DFT results

| crystal | space group | system | method | remark | result |
|---|---|---|---|---|---|
| RhSiZr4 | P4/mcc | - | r²SCAN | - | crystal density 6.99 g/cm³; decomposition energy ΔEd (compound minus competing phases) 43 meV per atom; atomisation energy per atom 6.14 eV atom⁻¹; Fermi-level density of states 0.89 per eV per atom |
| Mo2AlC | R3m | - | OFR2 | doubtful: it includes the strain energy of another functional's geometry | formation energy from the elements -0.20 eV atom⁻¹ |
| GaS5Sc6 | C2/m | - | r²SCAN | - | real permittivity ε′ at 633 nm 0.19; ε2 at 633 nm 12 |
| CoNiRuW | Pmmm | - | r²SCAN | - | (ρλ)_max (worst transport axis) 16.7 ×10⁻¹⁶ Ω m² |
| BiLa2Sn | Cmcm | - | r²SCAN+rVV10 | - | dNN(Sn–Sn) 3.14 Å; nearest-neighbour La–Bi distance 3.19 Å |
| CaLa14Mg | P4/mmm | - | r²SCAN | metallic, and in good metals electrons carry most of the heat | bulk/shear modulus ratio 1.26; longitudinal elastic wave velocity (vl) 2.83 km s⁻¹; shear-wave speed cs 1.76 km s⁻¹; average elastic wave velocity vm 1.94 km s⁻¹; Debye temperature TD 172 K; theoretical minimum κL 0.31 W m-1 K-1 |
| Fm-3m Cu(111) on Pnma GeS(100) | - | - | r²SCAN+rVV10 | this method failed a lab check: work of separation | interface separation energy 1.11 J m⁻² |
| BPt | P-3m1 | - | r²SCAN | - | electron-phonon coupling strength 0.11; Σλ_ν/λ for the three lowest phonon branches (ν = 1–3) 64 %; superconducting critical temperature Tc 0.00 K; Tc^aniso 0.00 K; Sommerfeld constant γ including the electron-phonon factor (1 + λ) 0.47 mJ/(K² mol of formula units); density of states at the Fermi level for both spins 0.09 per eV per atom |
| a-O60Y40 | - | tantalum substituting for yttrium (Ta_Y), arithmetic mean over sites | HSE | this method missed its lab check; a learned potential made the glass | +1 → +2 charge transition level above the valence band top, atoms fixed in the relaxed structure of charge state +1 2.75 eV; vertical defect level below Ec, charge state +1 to +2 2.43 eV; -1 → 0 charge transition level above the valence band top, atoms fixed in the relaxed structure of charge state -1 3.52 eV; vertical defect level below Ec, charge state -1 to 0 1.74 eV |
| O | C2/m | 4.5 GPa | rev-vdW-DF2 | - | computed Eg 0.75 eV |
| Mo3Ta (331) surface | Fm-3m | - | r²SCAN | - | specific surface energy 3.24 J m⁻² |
| AuCuIn2Ni2 | Cmmm | - | r²SCAN | - | density of electronic states g(E) within roughly 0.2 eV on either side of the Fermi level 0.475 states/eV per atom |